DFT results

Ag2ZnSnTeS3 (space group Cm, #8); r²SCAN+rVV10; unit-cell volume (16 atoms) 390.9 Å³
Na<sub>2</sub>SO<sub>4</sub> (space group I-42m); PET-OMat-S (machine-learned potential); unit cell volume 231.4 Å³; number of formula units Z 2
Rb<sub>2</sub>GaScO<sub>4</sub> (space group P2/m); DFT-HSE06; cell volume 111.0 Å³; number of formula units Z 1
CuPtAsI (space group P3m1); SevenNet-0 (machine-learned potential); volume of the conventional unit cell (4 atoms) 83.66 Å³
TeO3 (space group P6322); PET-OMat-S (machine-learned potential); unit-cell volume (8 atoms) 91.83 Å³; volume per atom 11.48 Å³
RbCuZrSe<sub>3</sub> (space group Cmcm); DFT-PBEsol; unit cell volume (Z = 4) 590.4 Å³
ZnHgSTe (space group P4/mmm); MACE-MPA-0 (machine-learned potential); unit cell volume 95.32 Å³; number of atoms in the cell 4
hexagonal W<sub>2</sub>N<sub>3</sub>; optPBE-vdW; unit cell volume (10 atoms) 116.5 Å³; volume per atom 11.65 Å³
YOBr (space group P4/nmm); DFT-r2SCAN; unit-cell volume 126.7 Å³; number of formula units Z 2; volume per atom 21.12 Å³
Ba(IO<sub>3</sub>)<sub>2</sub>·H<sub>2</sub>O (space group C2/c); BEEF-vdW; unit-cell volume (Z = 4) 789.6 Å³
Lu2MnGeTe5 (space group P3m1); rev-vdW-DF2; cell volume (9 atoms) 264.1 Å³
Li<sub>3</sub>Ag<sub>4</sub>Au<sub>4</sub> (space group Cm); PET-OMAD-S (machine-learned potential); unit cell volume (22 atoms) 350.2 Å³
B1 InN; DFT (LDA); unit cell volume (8 atoms) 97.19 Å³
Hf<sub>5</sub>TiN<sub>5</sub> (space group C2/m); DFT-r2SCAN; volume of the conventional unit cell 269.5 Å³; number of formula units Z 2; volume per atom 12.25 Å³
Sn<sub>4</sub>AsI<sub>3</sub>Br<sub>2</sub> (space group C2/m); DFT-HSE06; cell volume V (20 atoms) 744.2 Å³
Ni<sub>2</sub>NbBO<sub>6</sub> (space group Pnma); r²SCAN+U; conventional cell volume 391.6 Å³; number of atoms in the cell 40; volume per atom 9.790 Å³
Nd<sub>15</sub>Bi<sub>2</sub>O<sub>4</sub>(AsO<sub>4</sub>)<sub>15</sub> (space group P1); DFT-r2SCAN; volume of the unit cell 1291 Å³; number of atoms in the cell 96
TiNi<sub>2</sub>AuZn<sub>2</sub> (space group P4mm); DFT-PBE; conventional cell volume 83.29 Å³; number of formula units Z 1; volume per atom 13.88 Å³
BaCo<sub>2</sub>Sn<sub>2</sub>O<sub>7</sub> (space group C2/m); r²SCAN+U; conventional cell volume 298.3 Å³; number of formula units Z 2; volume per atom 12.43 Å³
GaBN2 (space group Pmc21); PET-MAD-S 1.6 (machine-learned potential); unit-cell volume 66.77 Å³; number of formula units Z 2; volume per atom 8.346 Å³
RbLiZrF<sub>6</sub> (space group P312); DFT-HSE06; volume of the unit cell 158.1 Å³; number of atoms in the cell 9
perovskite CaNbO<sub>3</sub>; DFT-r2SCAN; volume of the unit cell (Z = 4) 244.6 Å³
NbTe3 (space group Cmcm); r²SCAN+rVV10; conventional cell volume 429.0 Å³; number of atoms in the cell 16
Ca3GeTe4 (space group R3m); r²SCAN+rVV10; unit cell volume (hexagonal axes) 755.8 Å³; number of formula units Z 3; volume per atom 31.49 Å³